Calculated properties

DFT (r2SCAN) predicts that cubic YScAl<sub>4</sub> in F-43m has an electronic DOS at the Fermi energy of 0.58 per eV per atom.
DFT (r2SCAN) predicts that tetragonal Ru<sub>2</sub>HfAl in P4/mmm has an electronic DOS at the Fermi energy of 0.47 per eV per atom.
DFT (r2SCAN) gives tetragonal MgAu<sub>6</sub>Sb in P4/mmm an electronic DOS at the Fermi energy of 0.34 per eV per atom.
r²SCAN+U gives orthorhombic Sr<sub>2</sub>MoO<sub>4</sub> in Immm an electronic DOS at the Fermi energy of 0.096 per eV per atom.
DFT (r2SCAN) predicts that cubic Zr<sub>3</sub>Zn<sub>3</sub>C in Fd-3m has an electronic DOS at the Fermi energy of 0.70 per eV per atom.
DFT (r2SCAN) gives tetragonal Sc<sub>2</sub>Pd<sub>9</sub>Pt in P4/mmm an electronic DOS at the Fermi energy of 0.68 per eV per atom.
DFT (r2SCAN) predicts that Zr2Ag3In3 in Pmmm has an electronic DOS at the Fermi energy of 0.58 per eV per atom.
DFT (r2SCAN) predicts that orthorhombic La<sub>4</sub>Ru<sub>2</sub>Rh in Fdd2 has an electronic DOS at the Fermi energy of 0.74 per eV per atom.
DFT (r2SCAN) predicts that monoclinic Mo<sub>6</sub>FeNi<sub>3</sub>N<sub>2</sub> in P2<sub>1</sub> has an electronic DOS at the Fermi energy of 0.59 per eV per atom.
DFT (r2SCAN) predicts that tetragonal NiGe<sub>4</sub> in I4/mmm has an electronic DOS at the Fermi energy of 0.39 per eV per atom.
DFT (r2SCAN) gives orthorhombic Y<sub>3</sub>PtSi<sub>3</sub> in Imm2 an electronic DOS at the Fermi energy of 0.62 per eV per atom.
DFT (r2SCAN) gives Mg6Ir11B5 in Pmm2 an electronic DOS at the Fermi energy of 0.25 per eV per atom.
DFT (r2SCAN) gives rhombohedral Ca<sub>2</sub>Fe<sub>2</sub>Ni<sub>15</sub> in R-3m an electronic DOS at the Fermi energy of 0.86 per eV per atom.
DFT (r2SCAN) gives RbPt4O8 in R-3m an electronic DOS at the Fermi energy of 0.54 per eV per atom.
DFT (r2SCAN) gives rhombohedral Y<sub>2</sub>AgZn<sub>16</sub> in R3m an electronic DOS at the Fermi energy of 0.27 per eV per atom.
r²SCAN+rVV10 gives hexagonal Pr<sub>5</sub>CuBi<sub>3</sub> in P6<sub>3</sub>/mcm an electronic DOS at the Fermi energy of 0.79 per eV per atom.
DFT (r2SCAN) gives Hf2Zr2O in P4/mmm an electronic DOS at the Fermi energy of 0.67 per eV per atom.
DFT (r2SCAN) predicts that Ti5Rh4Au in Pmmm has an electronic DOS at the Fermi energy of 0.81 per eV per atom.
DFT (r2SCAN) predicts that trigonal Ca<sub>2</sub>Ga<sub>6</sub>Al in P-3m1 has an electronic DOS at the Fermi energy of 0.32 per eV per atom.
DFT (r2SCAN) predicts that orthorhombic Mg<sub>6</sub>Rh<sub>5</sub> in Immm has an electronic DOS at the Fermi energy of 0.46 per eV per atom.
DFT (r2SCAN) gives BaCaPt10 in Pmmm an electronic DOS at the Fermi energy of 0.54 per eV per atom.
DFT (r2SCAN) gives SrMg2Au3 in Cmcm an electronic DOS at the Fermi energy of 0.40 per eV per atom.
DFT (r2SCAN) gives trigonal CaAlTeO<sub>6</sub> in P-31c an electronic DOS at the Fermi energy of 0.54 per eV per atom.
DFT (r2SCAN) gives hexagonal ScMn<sub>6</sub>Si<sub>6</sub> in P6/mmm an electronic DOS at the Fermi energy of 0.21 per eV per atom.